Computed values

Within HSE06, a (101)-oriented surface of Mg2SnSiP4 in I-4, no. 82 (top layer a half layer of P, then Mg, P and Sn, from the bulk band edges) is found to have a CBM depth below vacuum of 2.97 eV. Within HSE06, the (100) surface of Mg2TiO2(BO3) in Pbam (ending in half a plane of Mg over 2 O, O, 2 O, B, Ti, Ti, B, 2 O, O, 2 O, 4 Mg and 2 O, from the bulk band edges) is found to have a CBM depth below vacuum of 1.38 eV. Within WC, the (11-20) surface of Sn3SeTe2 in P-3m1 (4.4 Å film) is found to have a CBM depth below vacuum of 3.59 eV. Within r²SCAN+U+rVV10, the (010) surface of C4H20MnN4O18V6 in P-1 (ending in O over H and OH2, from the bulk band edges) is found to have a CBM depth below vacuum of 4.27 eV. Within r²SCAN+U, a (010)-oriented surface of β-Ni2As2O7 (top layer Ni, then 2 O, from the bulk band edges) is found to have a CBM depth below vacuum of 4.23 eV. A (01-12)-oriented surface of 15R-ZnS (top layer a half layer of S, then Zn, S and Zn, from the bulk band edges) was studied in HSE06, where its CBM depth below vacuum equals 3.52 eV. As measured, ZnS (phase not stated) has a surface electron affinity of 3.9 eV (300 K). Within HISS, a sheet of Hf3TiS8 (-1.5% biaxial strain in its plane) is found to have a CBM depth below vacuum of 5.30 eV. Within rev-vdW-DF2, a thin film exposing the (001) face of CaTiF6 (thickness of about 8 Å, with substitution of the outermost F by Cl) is found to have a CBM depth below vacuum of 4.91 eV. Within r2SCAN, a (111)-oriented surface of CsCN7 in P212121, no. 19 (top layer N (out of CsN2), then N (out of CN2), N, a half layer of N, N, a half layer of N and N, from the bulk band edges) is found to have a CBM depth below vacuum of 2.64 eV. Within PBEsol, a (001)-oriented surface of CrSbS3 in Pnma, no. 62 (slab thickness = 6.3 Å) is found to have a CBM depth below vacuum of 4.06 eV. A (100)-oriented surface of CaFe2O4 in Pnma, no. 62 (top layer Ca, then O, from the bulk band edges) was studied in HSE06, where its CBM depth below vacuum equals 2.39 eV. A (010)-oriented surface of HgCd2S3 in Cmc21, no. 36 (top layer HgCd2S3, then HgCd2S3, from the bulk band edges) was studied in r²SCAN+rVV10, where its CBM depth below vacuum equals 5.19 eV. A (101)-oriented surface of Sr2Cu2CoO2S2 in I4/mmm, no. 139 (top layer a half layer of Sr, then Cu, from the bulk band edges) was studied in r2SCAN, where its CBM depth below vacuum equals 2.24 eV. Within HSE06, the (010) surface of Cu3PSe3S in Cm (ending in half a plane of CuSe over CuSe, from the bulk band edges) is found to have a CBM depth below vacuum of 4.53 eV. The (010) surface of K2HOBr in P21/m (8.4 Å film) was studied in HSE06, where its CBM depth below vacuum equals 1.25 eV. A (101)-oriented surface of monoclinic Na2CO3 (top layer NaCO2, then O, from the bulk band edges) was studied in HSE06, where its CBM depth below vacuum equals -0.15 eV.